DFT results

r²SCAN with HSE06 band edges run on zircon-type ScVO4 (I41/amd), Cr on Sc's site finished: transition level above valence band (0/-1) = 3.75 eV
r²SCAN+U shifted to the HSE06 gap run on Cl4 F2 K2 U1 (P-1) finished: refractive index at 589 nm (at 45° from a) = 1.61, refractive index at 589 nm (at 41° from c) = 1.67, refractive index at 589 nm (at 52° from b) = 1.70
SevenNet-0 (machine-learned potential) run on FeB-type TiSi finished: volume = 14.9 Å³ per atom
r2SCAN run on Cd3 Gd3 Rh2 (P-62m) finished: formation energy = -0.56 eV per atom
HSE06 run on Ga2 Ge1 Sr2 (C2/m), V_Ge^0, supercell size: 30 atoms, reference: pure elements (remark: doubtful: it includes the strain energy of another functional's geometry) finished: formation energy = 2.20 eV
r²SCAN+rVV10 run on Rb2LiGaAs2 (Ibam) finished: field gradient Vzz (As) = -13.0 ×10²¹ V/m², field gradient's asymmetry (As) = 0.14, quadrupole coupling size (As) = 97.8 MHz, highest NQR line (As) = 49.0 MHz
r²SCAN+U run on Ba1 Mn2 O3 (Immm), for T = 300 K finished: median free path (heat carriers) = 24 nm, median speed (heat carriers) = 2.8 km/s, median lifetime (heat carriers) = 8.0 ps
r2SCAN run on rutile TiO2 (P42/mnm) finished: energy above hull = 14 meV/atom, cohesive energy = 6.77 eV/atom, density = 4.25 g/cm³ [measured: cohesive energy = 6.5805 eV per atom (rutile, 0 K), density = 4.24 g/cm³ (rutile, specific gravity of mineral)]